Simulation summary

Formula & Space group & Functional & Result \\
\hline
Ti3NbAl2C2 & P3m1 & DFT-r2SCAN & cell volume V 112.0 Å³; number of atoms in the cell 8; volume per atom 14.01 Å³ \\
tetragonal NaBaCdBi & P4/nmm, tetragonal & DFT-HSE06 & unit cell volume 274.9 Å³; number of atoms in the cell 8; volume per atom 34.37 Å³ \\
RaSnO3 & R-3m & DFT-r2SCAN & unit-cell volume (hexagonal axes) 721.4 Å³; number of atoms in the cell 45; volume per atom 16.03 Å³ \\
orthorhombic Zr₃Sn & Cmcm, orthorhombic & r2SCAN+SOC & cell volume 356.4 Å³; number of formula units Z 4; volume per atom 22.28 Å³ \\
monoclinic In₃AlSb₄ & P2/m, monoclinic & DFT-r2SCAN & unit cell volume 217.0 Å³; number of formula units Z 1; volume per atom 27.12 Å³ \\
tetragonal PbAl₇ & P4/mmm, tetragonal & optB86b-vdW & cell volume V 151.4 Å³; number of atoms in the cell 8 \\
tetragonal CSe₂ & P4₂/mnm, tetragonal & rVV10 & volume of the unit cell (6 atoms) 176.3 Å³; volume per atom 29.39 Å³ \\
tetragonal Ni₇B & P4/mbm, tetragonal & DFT-r2SCAN & unit-cell volume (64 atoms) 629.1 Å³ \\
tetragonal VGeSi & I4mm, tetragonal & SevenNet-0 (machine-learned potential) & unit cell volume 82.47 Å³; number of formula units Z 2 \\
hexagonal FeF₃ & P6/mmm, hexagonal & r2SCAN+U & volume of the conventional unit cell (Z = 3) 186.6 Å³ \\
hexagonal TaMoRu₃Ir₃ & P-6m2, hexagonal & DFT-r2SCAN & unit-cell volume (8 atoms) 115.2 Å³ \\
matlockite PbFCl & - & DFT-PBEsol & unit cell volume 119.1 Å³; number of atoms in the cell 6; volume per atom 19.84 Å³ \\
tetragonal InAl₄N₅ & I-4, tetragonal & DFT-r2SCAN & cell volume 225.8 Å³; number of formula units Z 2 \\
monoclinic MgCr₂Se₄ & C2/m, monoclinic & DFT-r2SCAN & unit-cell volume (Z = 2) 292.7 Å³; volume per atom 20.91 Å³ \\
monoclinic BiCrO₃ & - & DFT-r2SCAN & unit cell volume (40 atoms) 474.0 Å³; volume per atom 11.85 Å³ \\
tetragonal CsMnAs & P4/nmm, tetragonal & DFT-PBEsol & conventional cell volume 208.7 Å³; number of formula units Z 2; volume per atom 34.78 Å³ \\